Computed values

DFT (r2SCAN) gives Sc3AgGa5 in No. 189 (remark: metallic, and in good metals electrons carry most of the heat) an electronic thermal conductivity κe at room temperature estimated using the Wiedemann-Franz law of 11 W/(m·K), a B/G of 1.82, a longitudinal wave speed cL of 5.13 km/s, a shear sound velocity of 2.89 km/s, a mean sound velocity vm of 3.21 km/s, a Debye characteristic temperature of 367 K and a κph,min of 0.89 W/(m·K).